HSE06+BSE gives CsCaSbCl6 in P312 an electron–hole binding energy of the lowest direct excitonic state of 1.221 eV, a lowest dipole-allowed exciton energy of 3.229 eV and a refractive index at 589 nm including excitonic effects of 1.982.

G0W0+BSE predicts that CsCaCl3 in P4/mbm, #127 has an electron–hole binding energy of the lowest direct excitonic state of 1.062 eV and a refractive index at 589 nm including excitonic effects of 1.700. When CsCaCl3 (Pm-3m) is measured, the refractive index is 1.603 (at 589 nm).

HSE06+BSE predicts that ZrSiO4 in I41/amd, #141 has an electron–hole binding energy of the lowest direct excitonic state of 0.893 eV, a lowest dipole-allowed exciton energy of 5.802 eV and a refractive index at 589 nm including excitonic effects of 2.017. Measurements on ZrSiO4 (I41/amd) find a refractive index of 1.923 (zircon, at 589.3 nm, 293 K).

HSE06+BSE gives PPbF7 in P-1 an electron–hole binding energy of the lowest direct excitonic state of 1.433 eV, a lowest dipole-allowed exciton energy of 5.853 eV and a refractive index at 589 nm including excitonic effects of 1.673.

G0W0+BSE predicts that CsLiZrF6 in P312, #149 ((0001)-plane biaxial strain: +1.5%) has an electron–hole binding energy of the lowest direct excitonic state of 3.755 eV, a lowest dipole-allowed exciton energy of 7.909 eV and a refractive index at 589 nm including excitonic effects of 1.452.

HSE06+BSE predicts that SrTiF6 in R-3m, #166 ((0001)-plane biaxial strain: -0.75%) has an electron–hole binding energy of the lowest direct excitonic state of 2.876 eV, a lowest dipole-allowed exciton energy of 4.504 eV and a refractive index at 589 nm including excitonic effects of 1.667.

HSE06+BSE predicts that SrZn2F6 in P-31m (+2% uniaxial strain along [1-100], other dimensions held) has an electron–hole binding energy of the lowest direct excitonic state of 1.762 eV, a lowest dipole-allowed exciton energy of 5.873 eV and a refractive index at 589 nm including excitonic effects of 1.521.

G0W0+BSE gives GeBr4 in C2/c, #15 (at 8 GPa) an electron–hole binding energy of the lowest direct excitonic state of 0.705 eV, a lowest dipole-allowed exciton energy of 4.459 eV and a refractive index at 589 nm including excitonic effects of 2.109.

G0W0+BSE gives C7H3F2N in P21/m, #11 (at 1 GPa) an electron–hole binding energy of the lowest direct excitonic state of 1.476 eV, a lowest dipole-allowed exciton energy of 4.271 eV and a refractive index at 589 nm including excitonic effects of 1.743.

G0W0+BSE predicts that a sheet of BSe in Fmm2 (1 layer) has an electron–hole binding energy of the lowest direct excitonic state of 0.833 eV.

HSE06+BSE predicts that a free-standing 2D crystal of TiCl2 in Fmm2, #42 (1L) has an electron–hole binding energy of the lowest direct excitonic state of 0.773 eV and a lowest dipole-allowed exciton energy of 1.050 eV.

HSE06+BSE gives scheelite-type BaMoO4 ((001)-plane biaxial strain: -1.5%) an electron–hole binding energy of the lowest direct excitonic state of 2.024 eV, a lowest dipole-allowed exciton energy of 3.906 eV and a refractive index at 589 nm including excitonic effects of 1.956.

HSE06+BSE gives LiNbO3-type MgTiO3 in R3c (+2% uniaxial strain along [11-20]) an electron–hole binding energy of the lowest direct excitonic state of 0.902 eV, a lowest dipole-allowed exciton energy of 4.402 eV and a refractive index at 589 nm including excitonic effects of 2.300. In experiments on unstrained MgTiO3 (geikielite (hexagonal), R-3), the refractive index is 2.19 (mean index).

HSE06+BSE predicts that P4N6O in Pnnm has an electron–hole binding energy of the lowest direct excitonic state of 1.187 eV, a lowest dipole-allowed exciton energy of 5.158 eV and a refractive index at 589 nm including excitonic effects of 1.911.

HSE06+BSE gives SrMgZnF6 in P312, #149 ((0001)-plane biaxial strain: +1%) an electron–hole binding energy of the lowest direct excitonic state of 2.153 eV, a lowest dipole-allowed exciton energy of 6.485 eV and a refractive index at 589 nm including excitonic effects of 1.483.

HSE06+BSE predicts that Kr in P63/mmc (at 3 GPa) has an electron–hole binding energy of the lowest direct excitonic state of 1.025 eV, a lowest dipole-allowed exciton energy of 7.906 eV and a refractive index at 589 nm including excitonic effects of 1.622. Experiment gives Kr (solid, Fm-3m) at ambient pressure an exciton binding energy of 1.5 eV (Frenkel exciton, gap minus lowest exciton energy) and a refractive index of 1.367 (at 589 nm, 67 K).

HSE06+BSE predicts that C6H14Se5 in C2, #5 (at 3 GPa) has an electron–hole binding energy of the lowest direct excitonic state of 0.869 eV, a lowest dipole-allowed exciton energy of 3.160 eV and a refractive index at 589 nm including excitonic effects of 2.129.

evGW+BSE gives Cs2LiFeCl6 in Fm-3m, #225 (remark: not the ground state) an electron–hole binding energy of the lowest direct excitonic state of 1.653 eV, a lowest dipole-allowed exciton energy of 4.880 eV and a refractive index at 589 nm including excitonic effects of 1.712.

HSE06+BSE gives GeF4 in C2/c (+3% biaxial strain in the (010) plane) an electron–hole binding energy of the lowest direct excitonic state of 3.934 eV, a lowest dipole-allowed exciton energy of 5.172 eV and a refractive index at 589 nm including excitonic effects of 1.426.